Computed values

DFT-r2SCAN predicts that FeAsSe (P21/c) has a cell volume of 189.7 Å³ and a number of atoms in the cell of 12.